r2SCAN+rVV10 gives SnHPO3 (Cc, no. 9) a unit cell volume (Z = 4) of 335.0 Å³.

DFT (PBEsol) predicts that hexagonal GaInO3 (P63/mmc) has a unit cell volume (10 atoms) of 115.8 Å³.

SevenNet-l3i5 (machine-learned potential) predicts that SrMg2Pt (R3m) has a volume of the unit cell (hexagonal axes, 12 atoms) of 318.6 Å³ and a volume per atom of 26.55 Å³.

PET-OMat-S (machine-learned potential) gives Mg3Sc3Rh2 (P-62m, no. 189) a conventional cell volume of 159.5 Å³ and a number of formula units Z of 1.

B3LYP predicts that X1-Tm2SiO5 has a unit cell volume (Z = 4) of 403.8 Å³.

SevenNet-0 (machine-learned potential) predicts that PbLaN (P4/nmm, no. 129) has a unit cell volume of 167.7 Å³ and a number of formula units Z of 2.

r2SCAN meta-GGA gives Tl2CoF4 (I4/mmm, no. 139) a unit cell volume of 234.8 Å³ and a number of atoms in the cell of 14.

SevenNet-l3i5 (machine-learned potential) gives IrTi7 (I4/mmm, no. 139) (remark: doubtful: it relaxed to a cell whose proportions differ from the given one's by over 8%) a unit cell volume of 266.1 Å³ and a number of formula units Z of 2.